DFT (r2SCAN) predicts that Y2NiPt in Pmc2_1, No. 26 has an elastic tensor component C44 of 32.6 GPa, an elastic tensor component C55 of 33.6 GPa and an elastic tensor component C66 of 41.2 GPa.
DFT (r2SCAN) predicts that Pd12GaBi3 in P4/mmm, No. 123 has an elastic tensor component C11 of 190 GPa, an elastic tensor component C12 of 122 GPa, an elastic tensor component C13 of 130 GPa, an elastic tensor component C33 of 188 GPa, an elastic tensor component C44 of 50.6 GPa and an elastic tensor component C66 of 40.5 GPa.
r2SCAN+U gives BaFe2(PO4)2 in P1, No. 1 an elastic tensor component C24 of 5.9 GPa, an elastic tensor component C25 of 2.1 GPa, an elastic tensor component C26 of -2.0 GPa, an elastic tensor component C34 of 0.6 GPa, an elastic tensor component C35 of 2.0 GPa and an elastic tensor component C36 of -0.5 GPa.
DFT (r2SCAN) predicts that Ca2Rh3Ga in R-3m has an elastic tensor component C11 of 195 GPa, an elastic tensor component C12 of 81.9 GPa, an elastic tensor component C13 of 77.9 GPa, an elastic tensor component C33 of 203 GPa, an elastic tensor component C44 of 37.9 GPa and an elastic tensor component C14 of 8.9 GPa.
DFT (r2SCAN) predicts that beryllium monosulfide in P6_3mc, No. 186 has an elastic tensor component C11 of 197 GPa, an elastic tensor component C12 of 56.1 GPa, an elastic tensor component C13 of 38.8 GPa, an elastic tensor component C33 of 215 GPa and an elastic tensor component C44 of 62.0 GPa.
DFT (r2SCAN) predicts that AlNb3(PO4)6 in R3, No. 146 has an elastic tensor component C15 of 2.9 GPa.
DFT (r2SCAN) gives Ta2Si in Pnma an elastic tensor component C44 of 141 GPa, an elastic tensor component C55 of 108 GPa and an elastic tensor component C66 of 173 GPa.
r2SCAN and HSE06 gives GdY15O24 in C2, No. 5 an elastic tensor component C46 of -0.1 GPa.
r2SCAN+rVV10 and r2SCAN predicts that C5H4MgN2O5 in P2_1, No. 4 has an elastic tensor component C46 of -0.6 GPa.
DFT (r2SCAN) gives RbGa2P5O16 in Pc, No. 7 an elastic tensor component C44 of 36.2 GPa, an elastic tensor component C55 of 35.4 GPa, an elastic tensor component C66 of 39.2 GPa, an elastic tensor component C15 of -1.4 GPa, an elastic tensor component C25 of -12.8 GPa and an elastic tensor component C35 of -16.0 GPa.
DFT (r2SCAN) gives LaCo2Ni in R3m, No. 160 an elastic tensor component C11 of 168 GPa, an elastic tensor component C12 of 53.0 GPa, an elastic tensor component C13 of 49.5 GPa, an elastic tensor component C33 of 144 GPa, an elastic tensor component C44 of 4.1 GPa and an elastic tensor component C14 of 12.9 GPa.
DFT (r2SCAN) predicts that Y3Ag2Ga4 in C2/m, No. 12 has an elastic tensor component C46 of -3.6 GPa.
r2SCAN+rVV10 and r2SCAN predicts that Sr2ZnP2 in Cmc21 has an elastic tensor component C44 of 27.3 GPa, an elastic tensor component C55 of 43.1 GPa and an elastic tensor component C66 of 42.0 GPa.
DFT (r2SCAN) gives CrFeCoGe in Imm2, No. 44 an elastic tensor component C11 of 306 GPa, an elastic tensor component C12 of 49.0 GPa, an elastic tensor component C13 of 126 GPa, an elastic tensor component C22 of 312 GPa, an elastic tensor component C23 of 159 GPa and an elastic tensor component C33 of 228 GPa.
r2SCAN+U predicts that Ba2Nd2Fe4O11 in Cmmm, No. 65 has an elastic tensor component C44 of 80.5 GPa, an elastic tensor component C55 of 118 GPa and an elastic tensor component C66 of 78.5 GPa.
DFT (r2SCAN) predicts that La4FeOS6 in Cm, No. 8 has an elastic tensor component C44 of 15.6 GPa, an elastic tensor component C55 of 19.9 GPa, an elastic tensor component C66 of 24.4 GPa, an elastic tensor component C15 of -0.5 GPa, an elastic tensor component C25 of -0.9 GPa and an elastic tensor component C35 of 0.8 GPa.